Computed values

Q: What does DFT-r2SCAN give for triclinic Hf7SiO16 (P1)?
A: The unit cell volume is 538.6 Å³ and the number of formula units Z is 2.

Task: estimate the AM05 result for cubic InAlO3 (Pm-3m).
Answer: unit cell volume 49.76 Å³ and number of atoms in the cell 5

Task: estimate the PET-OMat-S (machine-learned potential) result for rhombohedral LiFeF6 (R-3).
Answer: cell volume V (hexagonal axes) 297.3 Å³ and number of atoms in the cell 24

Q: What does DFT (LDA) give for trigonal Ca6SbP5 (P31m)?
A: The cell volume V (Z = 1) is 287.1 Å³.

Q: What does MACE-MPA-0+D3(BJ) (machine-learned potential) give for MgCdTe2 (P-4m2)?
A: The volume of the conventional unit cell is 136.6 Å³ and the number of formula units Z is 1.

Q: What does DFT-PBEsol give for rhombohedral Al4P3As (R3m)?
A: The unit cell volume (hexagonal axes, 24 atoms) is 505.4 Å³.

Task: estimate the PBEsol+D3(BJ) result for tetragonal CaCuOS (P4/nmm).
Answer: conventional cell volume 133.9 Å³, number of atoms in the cell 8 and volume per atom 16.73 Å³

Task: estimate the DFT-r2SCAN result for K2Ca3Ge8 (C2/m).
Answer: conventional cell volume (Z = 2) 1337 Å³